1. ordered Ba$_{0.5}$Sr$_{0.5}$TiO$_3$ [I4mm], element: O, hole: whole: r2SCAN, with a whole hole energy of the first inflection in the oxygen K-edge XANES in the full core-hole (FCH) approximation 530.1 eV, position of the lowest-energy peak in the oxygen K-edge X-ray absorption spectrum calculated with a full 1s core hole 530.7 eV, σ$_{abs}$ at the first O K-edge XAS peak (FCH) 0.653 Mb, energy of the strongest O K-edge peak (full core hole) 535.1 eV